Computed values

crystal; symmetry; theory; result
tetragonal BSi2As; I-42d; PET-OMAD-S (machine-learned potential); unit cell volume (16 atoms) 257.3 Å³
Ruddlesden–Popper Cs2PbCl2I2; -; r²SCAN; "volume of the conventional unit cell 622.4 Å³; number of formula units Z 2"